Computed values

crystal & space group & case & theory & remark & result \\
\hline
CsSbF$_{4}$ (cesium tetrafluoroantimonate(III)) & No. 55 & Sr$_{Cs}$, Wyckoff site 4h, x = 0.14, y = 0.76, z = 0.5, growth conditions giving the lowest defect formation energy & r²SCAN with HSE06 band edges & - & E$_{f}$(q = +1, E$_{F}$ = E$_{VBM}$) -1.87 eV; E$_{f}$(q = 0, E$_{F}$ = E$_{VBM}$) 1.28 eV; E$_{f}$(q = -1, E$_{F}$ = E$_{VBM}$) 6.67 eV \\
ordered In$_{1.5}$Ga$_{0.5}$O$_{3}$ & No. 206 & Sn$_{In}$, Δμ at the growth limit of lowest defect ΔH$_{f}$ & r²SCAN with HSE06 band edges & further charges may be stable; Its formation energy is below zero at every Fermi level, so either the crystal takes up this defect in bulk, or a competing phase that would limit it isn't listed & E$_{f}$(q = +1, E$_{F}$ = E$_{VBM}$) -2.97 eV; E$_{f}$(q = 0, E$_{F}$ = E$_{VBM}$) -0.25 eV \\